DFT results

Task: estimate the DFT-HSE06 result for holes trapped by the film itself in non-crystalline La40O60 (at.%) (mean value for the sites sampled) (remark: this method missed its lab check; a learned potential made the glass).
Answer: vertical CTL (+1 → 0) vs. VBM 2.57 eV and E_c − E_vert(+1→0) 2.18 eV

Q: What does DFT-HSE06 give for a niobium-for-aluminum substitution in non-crystalline Al25Hf12.5O62.5 (at.%) (mean value for the sites sampled) (remark: this method missed its lab check; a learned potential made the glass)?
A: The vertical CTL (0 → +1) vs. VBM is 2.79 eV, the E_c − E_vert(0→+1) is 2.94 eV, the vertical CTL (-1 → 0) vs. VBM is 3.50 eV and the E_c − E_vert(-1→0) is 2.23 eV.